Calculated properties

crystal & theory & remark & κ$_{AF}$ at 600 K [W/(m·K)] \\
\hline
a-BC:H (25 at.% B, 43 at.% C and 32 at.% H, 2.374 g/cc) & r²SCAN+rVV10 & a learned potential made the glass; the glass is under strong stress; this method failed its lab check; its conductivities tend to be low & 2.26 \\